First-principles data

When monolayer arsenene on ZrSiSe is calculated with r2SCAN+rVV10 with HSE06 band edges (remark: this method failed a lab check: a barrier's change between two contacts, against spectra), the electron barrier is 1.359 eV and the hole barrier is 0.746 eV. When a CaGe2 contact to F-terminated diamond(111) is calculated with r2SCAN with HSE06 band edges (remark: this method failed its lab check), the electron barrier is 1.53 eV and the hole barrier is 3.77 eV.